V₂P₃O₁₁ (P1̄, No. 2) by r²SCAN+U → Curie-Weiss temperature θCW 36 K
ScMnLiCl₆ (P3̄1c, No. 163) by r²SCAN+U → Curie-Weiss temperature θCW -4.5 K